Formula, Symmetry, Theory, ν_VRH, Aggregate compressional wave velocity VP [km s⁻¹], S-wave velocity of the polycrystalline material [km s⁻¹], Debye temperature ΘD from the average sound velocity [K]
K2HgSe, Fm-3m, vdW-DF, 0.311, 2.991, 1.565, 163.3
cubic TiFe₄Au, "F4̄3m, cubic", EAM (force field), 0.319, 5.492, 2.830, 398.6
cubic VPtGa, "F4̄3m, cubic", LDA, 0.353, 4.970, 2.368, 314.3
cubic NaRa₂O₆Br, "Fm3̄m, cubic", HSE06, 0.269, 4.389, 2.468, 335.0